Calculated properties

[r2SCAN+U] NiV(BO3)2 (P-1), at 600 K: force from third-order IFCs as % of that from second-order IFCs at classical thermal displacements = 18, percentage of the inverse lifetime of heat-carrying phonons due to four-phonon collisions = 8, coherences' conductivity κ_C as a percentage of total lattice thermal conductivity = 9
[r2SCAN] samarium titanium oxide Sm₂TiO₅ (#62), for T = 300 K: force from third-order IFCs as % of that from second-order IFCs at classical thermal displacements = 14, percentage of the inverse lifetime of heat-carrying phonons due to four-phonon collisions = 4, coherences' conductivity κ_C as a percentage of total lattice thermal conductivity = 7
[r2SCAN] titanium manganese rhodium germanide TiMnRhGe (#216), for T = 600 K: force from third-order IFCs as % of that from second-order IFCs at classical thermal displacements = 16, percentage of the inverse lifetime of heat-carrying phonons due to four-phonon collisions = 13, coherences' conductivity κ_C as a percentage of total lattice thermal conductivity = 1
[r2SCAN] MgAl2S4 (Pnma), at 300 K: force from third-order IFCs as % of that from second-order IFCs at classical thermal displacements = 16, percentage of the inverse lifetime of heat-carrying phonons due to four-phonon collisions = 5, coherences' conductivity κ_C as a percentage of total lattice thermal conductivity = 8
[r2SCAN+U] lanthanum chromium iridium oxide LaCrIrO₆ (#163), for T = 600 K: force from third-order IFCs as % of that from second-order IFCs at classical thermal displacements = 23, percentage of the inverse lifetime of heat-carrying phonons due to four-phonon collisions = 11, coherences' conductivity κ_C as a percentage of total lattice thermal conductivity = 16
[r2SCAN] D019 WCo3 (P63/mmc), at 300 K: force from third-order IFCs as % of that from second-order IFCs at classical thermal displacements = 12, percentage of the inverse lifetime of heat-carrying phonons due to four-phonon collisions = 5, coherences' conductivity κ_C as a percentage of total lattice thermal conductivity = 1
[r2SCAN+U] SrCaFe(PO4)2 (P-1), at 600 K: force from third-order IFCs as % of that from second-order IFCs at classical thermal displacements = 20, percentage of the inverse lifetime of heat-carrying phonons due to four-phonon collisions = 17, coherences' conductivity κ_C as a percentage of total lattice thermal conductivity = 43
[r2SCAN] Heusler Ru2TiSn (Fm-3m), at 600 K: force from third-order IFCs as % of that from second-order IFCs at classical thermal displacements = 17, percentage of the inverse lifetime of heat-carrying phonons due to four-phonon collisions = 11, coherences' conductivity κ_C as a percentage of total lattice thermal conductivity = 2
[r2SCAN+rVV10] Al₂GeTe (#122), for T = 600 K: force from third-order IFCs as % of that from second-order IFCs at classical thermal displacements = 25, percentage of the inverse lifetime of heat-carrying phonons due to four-phonon collisions = 18, coherences' conductivity κ_C as a percentage of total lattice thermal conductivity = 2
[r2SCAN] double perovskite NaBa₂IO₆, for T = 600 K: force from third-order IFCs as % of that from second-order IFCs at classical thermal displacements = 20, percentage of the inverse lifetime of heat-carrying phonons due to four-phonon collisions = 37, coherences' conductivity κ_C as a percentage of total lattice thermal conductivity = 15
[r2SCAN] Ba(AsF₆)F (#2), for T = 300 K: force from third-order IFCs as % of that from second-order IFCs at classical thermal displacements = 15, percentage of the inverse lifetime of heat-carrying phonons due to four-phonon collisions = 29, coherences' conductivity κ_C as a percentage of total lattice thermal conductivity = 30
[r2SCAN] Y₂CSe (#160), for T = 300 K: force from third-order IFCs as % of that from second-order IFCs at classical thermal displacements = 13, percentage of the inverse lifetime of heat-carrying phonons due to four-phonon collisions = 6, coherences' conductivity κ_C as a percentage of total lattice thermal conductivity = 1
[r2SCAN+rVV10] Bi₂GeSe₄ (#160), for T = 300 K: force from third-order IFCs as % of that from second-order IFCs at classical thermal displacements = 20, percentage of the inverse lifetime of heat-carrying phonons due to four-phonon collisions = 7, coherences' conductivity κ_C as a percentage of total lattice thermal conductivity = 9
[r2SCAN+rVV10] IrTe6Br3 (R-3c), at 300 K: force from third-order IFCs as % of that from second-order IFCs at classical thermal displacements = 16, percentage of the inverse lifetime of heat-carrying phonons due to four-phonon collisions = 14, coherences' conductivity κ_C as a percentage of total lattice thermal conductivity = 11
[r2SCAN] CoGe2 (Cmce), at 600 K: force from third-order IFCs as % of that from second-order IFCs at classical thermal displacements = 26, percentage of the inverse lifetime of heat-carrying phonons due to four-phonon collisions = 9, coherences' conductivity κ_C as a percentage of total lattice thermal conductivity = 13
[r2SCAN+U] calcium manganese ruthenium oxide CaMnRuO₆ (#149), for T = 600 K: force from third-order IFCs as % of that from second-order IFCs at classical thermal displacements = 23, percentage of the inverse lifetime of heat-carrying phonons due to four-phonon collisions = 7, coherences' conductivity κ_C as a percentage of total lattice thermal conductivity = 17